Calculated properties

ordered Zn₀.₂₅Cd₀.₇₅S in P6₃mc; Stillinger-Weber (force field); mixing energy relative to CdS and ZnS in the P63mc structure 11.68 meV/atom